Computed values

* MnFeIn2O6 (space group Pmmn, No. 59): r²SCAN+U cell volume V 234.6 Å³, number of formula units Z 2, volume per atom 11.73 Å³